DFT results

Q: What does r²SCAN+rVV10 give for triclinic C10H11NO4S (P-1)?
A: The mean Bader charge (C) is 0.18 e, the mean Bader charge (H) is 0.12 e, the mean Bader charge (O) is -0.87 e, the mean Bader charge (N) is 0.36 e and the mean Bader charge (S) is 0.03 e.

Task: estimate the PBEsol result for orthorhombic Mg2La3Zn (Cmmm).
Answer: energy of formation -0.1 eV/atom

Task: estimate the HSE06 result for orthorhombic Hf3Zr2TiAu6 (Cmm2).
Answer: energy of formation -0.5 eV/atom

Q: What does r²SCAN + SOC give for hole transport in hexagonal ZrS2 (zirconium disulfide) (P6_3mc) (remark: The undoped crystal's own electrons and holes change the coefficient by 10 μV/K or more up to 10¹⁸ per cm³ at 900 K, and the second set's often at heavier doping and lower temperature too. Those values hang on the gap, and on giving electrons and holes the same relaxation time. r2SCAN usually makes a gap too narrow. HSE06 gives these bands a gap of 1.77 eV)?
A: The highest power factor over relaxation time (300 K) is 12 ×10¹⁰ W/(m K² s) and the highest power factor over relaxation time (900 K) is 55 ×10¹⁰ W/(m K² s).